Computed values

crystal	space group	method	result
Cu3N2O14Pb2Se2	Cmc2_1	r2SCAN+rVV10	hole mass (along a) 5.4 m_e; hole mass (along b) 24 m_e
FK2O3Sb	I4mm	PBEsol	formation energy -1.87 eV/atom